Computed values

Formula  Theory  Remark  Valence band offset of BiOBr with respect to SbI3 [eV]
monolayer SbI3 stacked on monolayer BiOBr  r²SCAN+rVV10 with HSE06 band edges  this method failed a lab check: barrier for holes  -1.487